Calculated properties

When Zn2CdMg2Te5 (I-4m2) is calculated with r2SCAN and r2SCAN+rVV10 (remark: signs depend on the cell's orientation), the electrons' part of the Pockels coefficient (r13) is 2.97 pm/V and the electrons' part of the Pockels coefficient (r51) is 3.06 pm/V. We ran r2SCAN meta-GGA on Ca2YSbO6 (R3) (remark: signs depend on the cell's orientation) and found that its electrons' part of the Pockels coefficient (r33) is 0.51 pm/V, its electrons' part of the Pockels coefficient (r22) is -0.36 pm/V, its electrons' part of the Pockels coefficient (r41) is 0.00 pm/V, its electrons' part of the Pockels coefficient (r11) is 0.00 pm/V, its electrons' part of the Pockels coefficient (r51) is -0.07 pm/V and its electrons' part of the Pockels coefficient (r13) is -0.07 pm/V. When Ga5As3S3 (Pmm2) is calculated with r2SCAN meta-GGA (remark: signs depend on the cell's orientation), the electrons' part of the Pockels coefficient (r51) is -2.44 pm/V, the electrons' part of the Pockels coefficient (r23) is 2.61 pm/V, the electrons' part of the Pockels coefficient (r42) is 2.51 pm/V, the electrons' part of the Pockels coefficient (r13) is -2.34 pm/V and the electrons' part of the Pockels coefficient (r33) is -0.11 pm/V. When Ca2VO3(AsO4) (Cm) is calculated with r2SCAN meta-GGA (remark: signs depend on the cell's orientation), the electrons' part of the Pockels coefficient (r11) is -2.81 pm/V, the electrons' part of the Pockels coefficient (r13) is 0.90 pm/V, the electrons' part of the Pockels coefficient (r51) is 0.95 pm/V, the electrons' part of the Pockels coefficient (r62) is 0.04 pm/V, the electrons' part of the Pockels coefficient (r42) is -0.20 pm/V and the electrons' part of the Pockels coefficient (r23) is -0.20 pm/V. We ran r2SCAN meta-GGA on chalcopyrite-type SnZnP2 (remark: signs depend on the cell's orientation) and found that its electrons' part of the Pockels coefficient (r63) is -3.00 pm/V and its electrons' part of the Pockels coefficient (r41) is -3.00 pm/V. When K3Cu(CN)4 (R3c) is calculated with r2SCAN meta-GGA (remark: signs depend on the cell's orientation), the electrons' part of the Pockels coefficient (r33) is 0.82 pm/V, the electrons' part of the Pockels coefficient (r13) is -0.80 pm/V, the electrons' part of the Pockels coefficient (r22) is 0.19 pm/V and the electrons' part of the Pockels coefficient (r51) is -0.81 pm/V. When ZnH4C4O4 (C2) is calculated with r2SCAN meta-GGA (remark: signs depend on the cell's orientation), the electrons' part of the Pockels coefficient (r41) is -0.13 pm/V, the electrons' part of the Pockels coefficient (r43) is 0.48 pm/V, the electrons' part of the Pockels coefficient (r22) is 0.35 pm/V, the electrons' part of the Pockels coefficient (r32) is 0.49 pm/V, the electrons' part of the Pockels coefficient (r63) is -0.20 pm/V and the electrons' part of the Pockels coefficient (r12) is -0.49 pm/V. When gamma-InSe is calculated with r2SCAN and r2SCAN+rVV10 (remark: signs depend on the cell's orientation), the electrons' part of the Pockels coefficient (r22) is -2.86 pm/V, the electrons' part of the Pockels coefficient (r33) is -1.06 pm/V, the electrons' part of the Pockels coefficient (r51) is -0.02 pm/V and the electrons' part of the Pockels coefficient (r13) is -0.02 pm/V. We ran r2SCAN meta-GGA on BeCu2SiS4 (I-42m) (remark: signs depend on the cell's orientation) and found that its electrons' part of the Pockels coefficient (r63) is 0.59 pm/V and its electrons' part of the Pockels coefficient (r41) is 0.52 pm/V. When Zn2SrBaO2Se2 (P3m1) is calculated with r2SCAN meta-GGA (remark: signs depend on the cell's orientation), the electrons' part of the Pockels coefficient (r33) is -1.24 pm/V, the electrons' part of the Pockels coefficient (r22) is 0.28 pm/V, the electrons' part of the Pockels coefficient (r13) is 0.03 pm/V and the electrons' part of the Pockels coefficient (r51) is 0.04 pm/V. We ran r2SCAN meta-GGA on Ag2Cu2TiS4 (I-42m) (remark: signs depend on the cell's orientation) and found that its electrons' part of the Pockels coefficient (r63) is -3.01 pm/V and its electrons' part of the Pockels coefficient (r41) is -3.18 pm/V. We ran r2SCAN and r2SCAN+rVV10 on HgMgTe2 (P-4m2) (remark: signs depend on the cell's orientation) and found that its electrons' part of the Pockels coefficient (r51) is 5.68 pm/V and its electrons' part of the Pockels coefficient (r13) is 5.31 pm/V. When AgInGeS4 (I-4) is calculated with r2SCAN and r2SCAN+rVV10 (remark: signs depend on the cell's orientation), the electrons' part of the Pockels coefficient (r41) is 2.11 pm/V, the electrons' part of the Pockels coefficient (r63) is 2.11 pm/V, the electrons' part of the Pockels coefficient (r51) is -2.14 pm/V and the electrons' part of the Pockels coefficient (r13) is -2.14 pm/V. We ran r2SCAN meta-GGA on ZnBiO3 (R3) (remark: signs depend on the cell's orientation) and found that its electrons' part of the Pockels coefficient (r51) is 2.42 pm/V, its electrons' part of the Pockels coefficient (r41) is 0.00 pm/V, its electrons' part of the Pockels coefficient (r11) is -1.16 pm/V, its electrons' part of the Pockels coefficient (r33) is 0.99 pm/V, its electrons' part of the Pockels coefficient (r22) is -1.27 pm/V and its electrons' part of the Pockels coefficient (r13) is 2.13 pm/V. We ran r2SCAN meta-GGA on Bi6HfO16P2 (C2) (remark: signs depend on the cell's orientation) and found that its electrons' part of the Pockels coefficient (r43) is 0.15 pm/V, its electrons' part of the Pockels coefficient (r32) is 0.15 pm/V, its electrons' part of the Pockels coefficient (r61) is 0.05 pm/V, its electrons' part of the Pockels coefficient (r22) is 0.28 pm/V, its electrons' part of the Pockels coefficient (r52) is -0.01 pm/V and its electrons' part of the Pockels coefficient (r41) is 0.00 pm/V. When Hf7TiO16 (P1) is calculated with r2SCAN meta-GGA (remark: signs depend on the cell's orientation), the electrons' part of the Pockels coefficient (r32) is 0.72 pm/V, the electrons' part of the Pockels coefficient (r31) is -0.54 pm/V, the electrons' part of the Pockels coefficient (r62) is 0.82 pm/V, the electrons' part of the Pockels coefficient (r21) is 0.84 pm/V, the electrons' part of the Pockels coefficient (r11) is 0.36 pm/V and the electrons' part of the Pockels coefficient (r61) is -0.49 pm/V. We ran r2SCAN meta-GGA on MoBi2O6 (Pca2_1) (remark: signs depend on the cell's orientation) and found that its electrons' part of the Pockels coefficient (r13) is 0.63 pm/V, its electrons' part of the Pockels coefficient (r51) is 0.67 pm/V, its electrons' part of the Pockels coefficient (r33) is 0.97 pm/V, its electrons' part of the Pockels coefficient (r42) is 0.67 pm/V and its electrons' part of the Pockels coefficient (r23) is 0.62 pm/V. When LaSr2F7 (P3m1) is calculated with r2SCAN meta-GGA (remark: signs depend on the cell's orientation), the electrons' part of the Pockels coefficient (r22) is -0.23 pm/V, the electrons' part of the Pockels coefficient (r33) is 0.05 pm/V, the electrons' part of the Pockels coefficient (r13) is 0.07 pm/V and the electrons' part of the Pockels coefficient (r51) is 0.07 pm/V. We ran r2SCAN and r2SCAN+rVV10 on Cd4Te3Se (P-43m) (remark: signs depend on the cell's orientation) and found that its electrons' part of the Pockels coefficient (r41) is 4.47 pm/V. When MgZnSe2 (Pmn21) is calculated with r2SCAN and r2SCAN+rVV10 (remark: signs depend on the cell's orientation), the electrons' part of the Pockels coefficient (r33) is 1.49 pm/V, the electrons' part of the Pockels coefficient (r13) is -0.86 pm/V, the electrons' part of the Pockels coefficient (r51) is -0.85 pm/V, the electrons' part of the Pockels coefficient (r23) is -0.66 pm/V and the electrons' part of the Pockels coefficient (r42) is -0.64 pm/V. When Ga2ZnTe2S2 (P1) is calculated with r2SCAN and r2SCAN+rVV10 (remark: signs depend on the cell's orientation), the electrons' part of the Pockels coefficient (r52) is 3.52 pm/V, the electrons' part of the Pockels coefficient (r63) is 3.66 pm/V, the electrons' part of the Pockels coefficient (r41) is 3.29 pm/V, the electrons' part of the Pockels coefficient (r43) is 1.33 pm/V, the electrons' part of the Pockels coefficient (r32) is 1.24 pm/V and the electrons' part of the Pockels coefficient (r22) is 0.86 pm/V. We ran r2SCAN and r2SCAN+rVV10 on Te2SeO7 (Pmn2_1) (remark: signs depend on the cell's orientation) and found that its electrons' part of the Pockels coefficient (r33) is 0.92 pm/V, its electrons' part of the Pockels coefficient (r51) is 0.52 pm/V, its electrons' part of the Pockels coefficient (r23) is -0.02 pm/V, its electrons' part of the Pockels coefficient (r13) is 0.53 pm/V and its electrons' part of the Pockels coefficient (r42) is -0.02 pm/V. When zinc-blende GaP is calculated with r2SCAN meta-GGA (remark: signs depend on the cell's orientation), the electrons' part of the Pockels coefficient (r41) is -1.92 pm/V. We ran r2SCAN meta-GGA on chalcopyrite ZnSiP2 (I-42d) (remark: signs depend on the cell's orientation) and found that its electrons' part of the Pockels coefficient (r41) is -2.32 pm/V and its electrons' part of the Pockels coefficient (r63) is -2.34 pm/V.